First-principles data

| Formula | Space group | System | Functional | Remark | Result | experiment |
|---|---|---|---|---|---|---|
| CdAl₄As₄Se | R3m | - | r²SCAN | signs depend on the cell's orientation | ionic contribution to the Pockels coefficient r33 0.57 pm/V; ionic contribution to the Pockels coefficient r22 -0.34 pm/V; ionic contribution to the Pockels coefficient r51 -0.11 pm/V; ionic contribution to the Pockels coefficient r13 -0.29 pm/V | - |
| NaCl-type MgSe | - | uniaxial strain ∥ [111]: -3% | LDA | - | theoretical band gap 1.42 eV | unstrained MgSe (zincblende, F-43m): band gap = 4.0 eV |